At the r2SCAN+rVV10 level, Au3Sn2Sb2 (space group C2/m) shows a CIE 1976 lightness of 88, a redness (a*) of 0.00, a color parameter b* of 0.00 and a metric chroma C*_ab of 0.00.
At the DFT-r2SCAN level, LaCoNi2 (space group R-3m) shows a CIE 1976 lightness of 80, a redness (a*) of 1, a color parameter b* of 1 and a metric chroma C*_ab of 1.
At the DFT-r2SCAN level, Cr2Rh3 (space group I4/mmm) shows a CIE 1976 lightness of 85, a redness (a*) of 2, a color parameter b* of 3 and a metric chroma C*_ab of 4.
At the DFT-r2SCAN level, Ca2YMgS4 (space group P2/m) shows a CIE 1976 lightness of 31, a redness (a*) of -3, a color parameter b* of -12 and a metric chroma C*_ab of 13.